Simulation summary

With r2SCAN meta-GGA, we obtain for AlIn3Sb4 (Cm, no. 8) a unit cell volume of 539.1 Å³ and a number of formula units Z of 2.
With vdW-DF, we obtain for TeSe2 (C2, no. 5) a unit cell volume (Z = 2) of 208.6 Å³.